DFT results

| formula | space group | case | theory | result |
|---|---|---|---|---|
| CCoO₃ | Pnma | - | hybrid DFT (HSE06) | highest Co on-site moment magnitude within atom-centered spheres 2.64 Bohr magnetons |
| C9H12N4S2 | Fdd2 | - | r2SCAN+SOC | energy separation of the spin-split valence bands 0.00 meV; spin splitting of the conduction band 0.00 meV |
| Ti₂Zr | Cmcm | - | DFT (r2SCAN) | Ti quadrupolar coupling constant CQ (absolute value) 8.80 MHz; Ti NQR frequency ν_NQR (highest line) 1.88 MHz |
| Cr₁₂O₁₇ | C2 | - | r2SCAN+U | G 111 GPa; modulus of elasticity 282 GPa |
| Y contact to SiGe (110) | - | - | DFT (r2SCAN) | interfacial energy σ -2.41 J/m2 |
| Ag₃CsP₂Rb₂ | R-3m | - | r2SCAN+rVV10 | energy above the convex hull 0.0 meV atom⁻¹; cohesive energy 2.79 eV per atom; crystal density 5.02 g/cm3 |
| LiSi2N3 | Cmc21 | interstitial H, in the growth that favours it most | r2SCAN with HSE06 band edges | energy of formation for net charge +1 with the electron chemical potential at the VBM -1.36 eV; energy of formation for net charge -1 with the electron chemical potential at the VBM 6.34 eV |
| GaLiPtZr | F-43m | - | PET-OMat-S (machine-learned potential) | lowest zone-centre optic mode frequency (negative when imaginary) 151.4 cm-1; lattice thermal conductivity at room temperature, averaged over x, y and z 7.514 W/m-K; directionally averaged lattice thermal conductivity at room temperature without isotope scattering 7.703 W/m-K |